| Formula | Space group | Method | Volume of the conventional unit cell (20 atoms) [Å³] | Volume per atom [Å³] |
|---|---|---|---|---|
| monoclinic LiAgTaNbO<sub>6</sub> | C2, no. 5 | optB88-vdW | 264.7 | 13.24 |